With PET-OMAD-S+D3(BJ) (machine-learned potential), we obtain for tetragonal Ca<sub>4</sub>PI<sub>5</sub> (I4/mmm, No. 139) a unit cell volume of 723.3 Å³ and a number of atoms in the cell of 20.

Calculations on monoclinic Sn<sub>2</sub>Ge<sub>2</sub>SSe<sub>3</sub> (Pm, No. 6) with rev-vdW-DF2 yield a unit cell volume (8 atoms) of 197.5 Å³.

Calculations on monoclinic In<sub>7</sub>Cu<sub>2</sub>Ag<sub>2</sub>Au (P2, No. 3) with PBEsol yield a cell volume (12 atoms) of 238.5 Å³.

Calculations on rhombohedral LuKO<sub>2</sub> (R-3m, No. 166) with MACE-MPA-0 (machine-learned potential) yield a unit cell volume (hexagonal axes) of 186.8 Å³ and a number of atoms in the cell of 12.

Calculations on Sr2IrPt3In4 (P-4m2) with r2SCAN yield a conventional cell volume (10 atoms) of 229.8 Å³ and a volume per atom of 22.98 Å³.

With r2SCAN+rVV10, we obtain for tetragonal NbCs<sub>4</sub>SbCl<sub>12</sub> (P4/mmm, No. 123) a unit cell volume (18 atoms) of 548.3 Å³.

Calculations on tetragonal MnCsSb (P4/nmm, No. 129) with PBE yield a conventional cell volume of 209.4 Å³ and a number of atoms in the cell of 6.

Calculations on tetragonal MoCr<sub>2</sub>O<sub>9</sub> (P4/mmm, No. 123) with PBE yield a cell volume (Z = 1) of 151.6 Å³ and a volume per atom of 12.63 Å³.

With BEEF-vdW, we obtain for YAu2 (I4/mmm) a unit cell volume (Z = 2) of 131.0 Å³.

Calculations on cubic ThCaF<sub>6</sub> (Fm-3m, No. 225) with r2SCAN yield a conventional cell volume (Z = 4) of 724.7 Å³ and a volume per atom of 22.65 Å³.

Calculations on LaErO3 (Pnma) with HSE06 yield a cell volume (20 atoms) of 297.4 Å³.

With SevenNet-l3i5 (machine-learned potential), we obtain for monoclinic PtPd<sub>7</sub>Zr<sub>4</sub>Mg<sub>4</sub> (Cm, No. 8) a unit-cell volume of 585.6 Å³ and a number of atoms in the cell of 32.

With PET-MAD-S 1.6+D3(BJ) (machine-learned potential), we obtain for rhombohedral SnPbPSb (R3m, No. 160) a unit cell volume (hexagonal axes) of 433.3 Å³ and a number of atoms in the cell of 12.

Calculations on tetragonal MoBaS<sub>4</sub> (I4<sub>1</sub>/a, No. 88) with vdW-DF3-opt2 yield a cell volume of 663.6 Å³, a number of atoms in the cell of 24 and a volume per atom of 27.65 Å³.

Calculations on tetragonal AlGaMn (P4<sub>2</sub>/mmc, No. 131) with BEEF-vdW yield a conventional cell volume of 97.18 Å³, a number of formula units Z of 2 and a volume per atom of 16.20 Å³.

With PBE, we obtain for CaZn5O6 (Cm) a unit-cell volume of 316.9 Å³ and a number of atoms in the cell of 24.

With PBEsol, we obtain for HgCN2 (R-3m) a unit-cell volume (hexagonal axes) of 166.1 Å³ and a number of formula units Z of 3.

Calculations on TaNbMo3 (R3m) with LAK yield a unit cell volume (hexagonal axes, 15 atoms) of 259.9 Å³ and a volume per atom of 17.33 Å³.

With PBEsol, we obtain for hexagonal NaCsSe (P-6m2, No. 187) a volume of the conventional unit cell (Z = 1) of 104.7 Å³.

Calculations on orthorhombic Al<sub>3</sub>ZnSc<sub>3</sub> (Imm2, No. 44) with r2SCAN yield a unit cell volume of 266.8 Å³, a number of formula units Z of 2 and a volume per atom of 19.06 Å³.

With PBEsol, we obtain for MgCuGa (P63/mmc) a unit cell volume of 93.12 Å³, a number of formula units Z of 2 and a volume per atom of 15.52 Å³.

With LDA, we obtain for rhombohedral Cd<sub>2</sub>NF (R-3m, No. 166) a unit cell volume (hexagonal axes) of 164.5 Å³ and a number of formula units Z of 3.

Calculations on monoclinic CuO<sub>5</sub>Se (P2<sub>1</sub>/c, No. 14) with r2SCAN yield a conventional cell volume (28 atoms) of 363.7 Å³ and a volume per atom of 12.99 Å³.

Calculations on hexagonal MoWSe<sub>4</sub> (P-6m2, No. 187) with LDA+SOC yield a cell volume of 116.8 Å³ and a number of formula units Z of 1.

Calculations on AgAuF9 (Cm) with PBE yield a volume of the conventional unit cell of 408.1 Å³ and a number of formula units Z of 2.

Calculations on tetragonal AlInZnTe<sub>4</sub> (I-4, No. 82) with r2SCAN yield a unit cell volume (14 atoms) of 456.1 Å³.

Calculations on FrRbK2OI2 (I4mm) with PET-MAD-S 1.6 (machine-learned potential) yield a volume of the unit cell of 567.4 Å³, a number of atoms in the cell of 14 and a volume per atom of 40.53 Å³.

Calculations on marcasite iron ditelluride with vdW-DF2 yield a cell volume (6 atoms) of 145.2 Å³.

With PBEsol, we obtain for cubic MgDy<sub>2</sub>S<sub>4</sub> (Fd-3m, No. 227) a cell volume V (Z = 8) of 1348 Å³.

With PBE, we obtain for tetragonal Rh<sub>2</sub>LiSi<sub>2</sub> (P4/mbm, No. 127) a cell volume (10 atoms) of 136.4 Å³ and a volume per atom of 13.64 Å³.

With OFR2, we obtain for orthorhombic LaMgNO (Pca2<sub>1</sub>, No. 29) a conventional cell volume of 246.5 Å³ and a number of formula units Z of 4.

Calculations on tetragonal CoNiRa<sub>2</sub>S<sub>4</sub> (P4mm, No. 99) with r2SCAN yield a cell volume V of 192.8 Å³ and a number of formula units Z of 1.